Simulation summary

We ran DFT-PBEsol on SnTl4S4 (P-43m) and found that its cell volume V is 256.9 Å³ and its number of formula units Z is 1.
We ran DFT (r2SCAN) on Al3Er2N5 (Pmn2_1) and found that its cell volume V (20 atoms) is 232.6 Å³.
We ran DFT (r2SCAN) on face-centered cubic Pd and found that its unit cell volume is 59.84 Å³, its number of atoms in the cell is 4 and its volume per atom is 14.96 Å³.
When BeCd4O5 (I4_1/amd) is calculated with DFT (r2SCAN), the unit cell volume is 490.4 Å³ and the number of atoms in the cell is 40.
When In2CdBa2O6 (C2/m) is calculated with DFT (r2SCAN), the unit cell volume is 388.2 Å³ and the number of formula units Z is 2.
When A15 Nb3Ga (Pm-3n) is calculated with DFT (r2SCAN), the cell volume V (Z = 2) is 137.2 Å³.
We ran DFT-PBEsol on Ca2ZnNSb (P21/m) and found that its cell volume (Z = 2) is 212.1 Å³.
We ran MACE-MPA-0 (machine-learned potential) on AlAg2 (Cmc2_1) and found that its unit cell volume (Z = 4) is 209.2 Å³.
When W2TaTi (P-3m1) is calculated with EAM (force field), the unit cell volume is 200.8 Å³ and the number of formula units Z is 3.
When Ag8La2SrBa (Immm) is calculated with DFT (r2SCAN), the volume of the unit cell is 641.4 Å³ and the number of formula units Z is 2.
When AlAu2Sc (P6_3/mmc) is calculated with DFT (r2SCAN), the unit cell volume (8 atoms) is 146.3 Å³.
When Sn3Ge3S2Se2Te2 (Cm) is calculated with DFT (r2SCAN) (remark: doubtful: it relaxed to a cell whose proportions differ from the given one's by over 8%), the volume of the conventional unit cell is 656.3 Å³ and the number of formula units Z is 2.
When SnBaS2 (P2_1/c) is calculated with SCAN, the volume of the unit cell is 471.4 Å³, the number of formula units Z is 4 and the volume per atom is 29.46 Å³.
We ran r²SCAN+rVV10 on Ni8Re (I4/mmm) and found that its unit-cell volume is 193.3 Å³ and its number of atoms in the cell is 18.
When Ge2BiSbTe2Se3 (Cm) is calculated with DFT-PBE, the unit cell volume is 542.6 Å³, the number of formula units Z is 2 and the volume per atom is 30.14 Å³.
When YIr2P (I41/amd) is calculated with DFT (r2SCAN), the unit-cell volume (32 atoms) is 552.0 Å³.
When CdZn2S3 (I-4m2) is calculated with Stillinger-Weber (force field), the volume of the unit cell is 256.2 Å³ and the number of formula units Z is 2.
When KOsF6 (R-3) is calculated with PBE0, the volume of the conventional unit cell (hexagonal axes) is 386.9 Å³ and the number of formula units Z is 3.
We ran hybrid DFT (HSE06) on URb2Br6 (Fm-3m) and found that its cell volume is 1390 Å³, its number of formula units Z is 4 and its volume per atom is 38.62 Å³.
When 3R-InCuO2 is calculated with BLYP, the volume of the unit cell (hexagonal axes, Z = 3) is 177.1 Å³.
We ran DFT (r2SCAN) on Al2Mn (I4/mmm) and found that its unit-cell volume is 84.78 Å³ and its number of formula units Z is 2.
When Re2W2S3Se5 (P3m1) is calculated with PBE+D3(BJ), the volume of the unit cell is 222.5 Å³ and the number of formula units Z is 1.
When YCsTe3O8 (R-3) is calculated with rev-vdW-DF2, the unit-cell volume (hexagonal axes, 78 atoms) is 1357 Å³.
When Na6OSBr2 (Fm-3m) is calculated with DFT (r2SCAN), the volume of the conventional unit cell (Z = 4) is 918.4 Å³.